Simulation summary

HfZr3O8 (space group P-1) by DFT-r2SCAN => elastic constant C24 -0.6 GPa, elastic constant C25 -2.4 GPa, elastic constant C26 -8.9 GPa, elastic constant C34 -1.4 GPa, elastic constant C35 -0.1 GPa, elastic constant C36 6.6 GPa
PbS (space group P63/mmc) by r2SCAN+rVV10 (remark: elastically unstable) => elastic constant C11 57.3 GPa, elastic constant C12 63.1 GPa, elastic constant C13 15.2 GPa, elastic constant C33 119 GPa, elastic constant C44 13.9 GPa
cubic Y₆Mg₂₃Bi (space group Fm-3m, No. 225) by DFT-r2SCAN => elastic constant C11 57.0 GPa, elastic constant C12 37.7 GPa, elastic constant C44 34.3 GPa
Fe5W(PO4)6 (space group P1) by r2SCAN+U => elastic constant C24 -10.7 GPa, elastic constant C25 -0.7 GPa, elastic constant C26 -25.2 GPa, elastic constant C34 -16.7 GPa, elastic constant C35 -20.0 GPa, elastic constant C36 -6.8 GPa
rhombohedral CaAl₂GeO₆ (space group R-3, No. 148) by DFT-r2SCAN => elastic constant C15 13.1 GPa
tetragonal Y₅MgCu₄ (space group P4/mmm, No. 123) by DFT-r2SCAN => elastic constant C11 107 GPa, elastic constant C12 46.0 GPa, elastic constant C13 44.8 GPa, elastic constant C33 84.7 GPa, elastic constant C44 37.1 GPa, elastic constant C66 33.2 GPa
orthorhombic Hf₃C₂N (space group Immm, No. 71) by DFT-r2SCAN => elastic constant C11 531 GPa, elastic constant C12 111 GPa, elastic constant C13 134 GPa, elastic constant C22 562 GPa, elastic constant C23 111 GPa, elastic constant C33 527 GPa
Hf5AuZn4 (space group P4/mmm) by DFT-r2SCAN => elastic constant C11 159 GPa, elastic constant C12 109 GPa, elastic constant C13 122 GPa, elastic constant C33 155 GPa, elastic constant C44 79.8 GPa, elastic constant C66 71.8 GPa
KBiF6 (space group P42/mcm) by DFT-r2SCAN => elastic constant C11 30.0 GPa, elastic constant C12 21.0 GPa, elastic constant C13 16.2 GPa, elastic constant C33 24.3 GPa, elastic constant C44 0.5 GPa, elastic constant C66 9.8 GPa
rhombohedral Sn₃TeSe₈ (space group R-3m, No. 166) by r2SCAN+rVV10 => elastic constant C11 96.2 GPa, elastic constant C12 31.8 GPa, elastic constant C13 11.6 GPa, elastic constant C33 27.8 GPa, elastic constant C44 8.0 GPa, elastic constant C14 3.6 GPa
AgGaP2S6 (space group C2) by r2SCAN+rVV10 => elastic constant C46 -1.5 GPa
monoclinic ZrSe₃ (space group P2₁/m, No. 11) by r2SCAN+rVV10 => elastic constant C46 0.5 GPa
monoclinic Ca₂In₃Si₂ (space group C2/m, No. 12) by DFT-r2SCAN => elastic constant C46 1.9 GPa
SrMoSiO5 (space group C2/c) by r2SCAN+U => elastic constant C11 215 GPa, elastic constant C12 79.2 GPa, elastic constant C13 64.2 GPa, elastic constant C22 299 GPa, elastic constant C23 91.5 GPa, elastic constant C33 225 GPa
rhombohedral AgMn₃Sn₂S₈ (space group R3m, No. 160) by DFT-r2SCAN => elastic constant C11 96.6 GPa, elastic constant C12 51.8 GPa, elastic constant C13 50.6 GPa, elastic constant C33 122 GPa, elastic constant C44 15.4 GPa, elastic constant C14 10.9 GPa
Hf2ON2 (space group P1) by DFT-r2SCAN => elastic constant C45 7.2 GPa, elastic constant C46 0.4 GPa, elastic constant C56 -0.2 GPa